[r2SCAN+rVV10 shifted to the HSE06 gap] Er(OH)2Cl (P21/m): refractive index at 589 nm for light polarized almost perpendicular to the bc plane = 1.78, n_b(589 nm) = 1.84, refractive index at 589 nm at 6° to the c axis = 1.85
[r2SCAN+rVV10 shifted to the HSE06 gap] monoclinic C11H8Br2N4 (Cc, no. 9): n_b(589 nm) = 1.81, refractive index at 589 nm for light polarized nearly perpendicular to the ab plane = 2.05, refractive index at 589 nm in a direction 4° from the a axis = 2.45